Calculated properties

1. ordered Ta0.5Nb2.5Ir (P-4m2): DFT-r2SCAN E above hull 0.0 meV per atom, cohesive energy per atom 7.29 eV atom⁻¹, density of states at the Fermi level 0.49 per eV per atom, bare linear specific-heat coefficient γ_b 4.60 mJ/(mol K²), density ρ 12.53 g/cc, SOC-corrected formation energy -0.512 eV atom⁻¹
2. Sr2MgAu2 (C2/m): DFT-r2SCAN E above hull 23 meV per atom, cohesive energy per atom 3.11 eV atom⁻¹, density of states at the Fermi level 0.51 per eV per atom, bare linear specific-heat coefficient γ_b 6.00 mJ/(mol K²), density ρ 6.98 g/cc, SOC-corrected formation energy -0.693 eV atom⁻¹
3. Ti2IrAl3 (P6_3/mmc): DFT-r2SCAN E above hull 56 meV per atom, cohesive energy per atom 5.26 eV atom⁻¹, density of states at the Fermi level 0.51 per eV per atom, bare linear specific-heat coefficient γ_b 7.26 mJ/(mol K²), density ρ 6.59 g/cc, SOC-corrected formation energy -0.708 eV atom⁻¹
4. PdPtSi2 (P2_1/m): DFT-r2SCAN E above hull 0.0 meV per atom, cohesive energy per atom 5.39 eV atom⁻¹, density of states at the Fermi level 0.24 per eV per atom, bare linear specific-heat coefficient γ_b 2.24 mJ/(mol K²), density ρ 9.94 g/cc, SOC-corrected formation energy -0.603 eV atom⁻¹